Simulation summary

orthorhombic CmSeI (Pmmn, No. 59) was studied in r²SCAN+rVV10 shifted to the HSE06 gap, where its refractive index extrapolated to infinite wavelength equals 2.34, its high-frequency relative permittivity equals 5.46, its RI at 589 nm equals 2.50, its optical birefringence (λ → ∞) equals 0.121, its birefringence at 589 nm equals 0.184 and its Abbe number equals 9.9.
α-CaSiN2 (at 300 kelvin) was studied in DFT-r2SCAN, where its lattice component of thermal conductivity (κ_l) equals 3.3 W/m·K, its phonon thermal conductivity of the isotopically pure crystal equals 3.3 W/m·K, its lattice thermal conductivity of a polycrystal with 100 nm grains equals 2.6 W/m·K, its thermal diffusivity α (lattice only) equals 1.4 mm²/s, its C_V per unit volume equals 2.28 MJ/(m³ K) and its anharmonic phonon line width in % of frequency (heat-capacity-weighted average) equals 3.0.